Simulation summary

r2SCAN gives orthorhombic TaNiB (space group Pnma) an average Ta Bader charge of 1.46 e, an average Ni Bader charge of -0.35 e and an average B Bader charge of -1.11 e.

r2SCAN gives TaO(AsO4) (space group P4/n) an average Ta Bader charge of 3.09 e, an average As Bader charge of 2.97 e and an average O Bader charge of -1.21 e.

r2SCAN predicts that rhombohedral Ba₆RhPd₂Pt (space group R3) has an average Ba Bader charge of 1.07 e, an average Rh Bader charge of -1.74 e, an average Pd Bader charge of -1.50 e and an average Pt Bader charge of -1.67 e.

r2SCAN gives rhombohedral ZnGaSn₂ (space group R3m) an average Zn Bader charge of 0.00 e, an average Ga Bader charge of -0.05 e and an average Sn Bader charge of 0.02 e.

r2SCAN predicts that tetragonal Sc₅Ru₄Cd (space group P4/mmm) has an average Sc Bader charge of 1.47 e, an average Ru Bader charge of -1.62 e and an average Cd Bader charge of -0.89 e.

r2SCAN+rVV10 predicts that orthorhombic AgInSeS (space group I2₁2₁2₁) has an average Ag Bader charge of 0.38 e, an average In Bader charge of 1.24 e, an average Se Bader charge of -0.74 e and an average S Bader charge of -0.88 e.

r2SCAN gives cubic Nb₆AuAl (space group Pm3̄) an average Nb Bader charge of 0.33 e, an average Au Bader charge of -1.82 e and an average Al Bader charge of -0.15 e.

r2SCAN gives Sr2Pd4AuGa3 (space group P-4m2) an average Sr Bader charge of 1.43 e, an average Pd Bader charge of -0.75 e, an average Au Bader charge of -0.62 e and an average Ga Bader charge of 0.24 e.

r2SCAN+rVV10 gives triclinic C₃₀H₂₂N₈O₂ (space group P1̄) an average C Bader charge of 0.29 e, an average H Bader charge of 0.18 e, an average O Bader charge of -1.26 e and an average N Bader charge of -1.28 e.

r2SCAN+rVV10 predicts that triclinic C₃₄H₂₈Cl₄Cu₂N₂O₈ (space group P1̄) has an average N Bader charge of -1.30 e, an average H Bader charge of 0.08 e, an average Cu Bader charge of 1.20 e, an average C Bader charge of 0.25 e, an average O Bader charge of -1.21 e and an average Cl Bader charge of -0.24 e.

r2SCAN gives cubic ZrCoIrZn (space group F4̄3m) an average Zr Bader charge of 1.65 e, an average Co Bader charge of -0.27 e, an average Ir Bader charge of -1.62 e and an average Zn Bader charge of 0.24 e.

r2SCAN predicts that Ti4NbAu3 (space group P4/mmm) has an average Ti Bader charge of 1.24 e, an average Nb Bader charge of -0.61 e and an average Au Bader charge of -1.45 e.